Calculations on tetragonal O6 Pb2 Sn1 Ti1 in P4mm with MACE-MPA-0 (machine-learned potential) yield a unit cell volume of 138.2 Å³, a number of formula units Z of 1 and a volume per atom of 13.82 Å³. With GAM, we obtain for triclinic As3 Ca2 Cr1 in P-1 (remark: doubtful: it relaxed to a cell whose proportions differ from the given one's by over 8%) a unit cell volume of 291.0 Å³ and a number of atoms in the cell of 12. Calculations on orthorhombic Fe4 Mn1 O10 Sr5 in Fmmm with r2SCAN+U yield a unit cell volume of 2218 Å³ and a number of atoms in the cell of 160. With r2SCAN+rVV10, we obtain for tetragonal Ge1 Sb1 Zr1 in I4/mmm a unit cell volume of 251.6 Å³ and a number of formula units Z of 4. Calculations on tetragonal Al2 O3 in P-4m2 with AM05+U yield a unit cell volume of 51.23 Å³, a number of formula units Z of 1 and a volume per atom of 10.25 Å³. Calculations on monoclinic Hf1 O4 Ti1 in P2_1 with MACE-MPA-0 (machine-learned potential) yield a unit cell volume (12 atoms) of 129.8 Å³ and a volume per atom of 10.81 Å³. Calculations on Cu2SnSiO6 in R3 with MACE-MPA-0 (machine-learned potential) yield a unit cell volume (hexagonal axes) of 326.4 Å³ and a number of formula units Z of 3. Calculations on monoclinic Ge2 Pb1 Sn1 in Pm with PET-MAD-S 1.6 (machine-learned potential) yield a unit cell volume of 243.6 Å³, a number of formula units Z of 2 and a volume per atom of 30.46 Å³.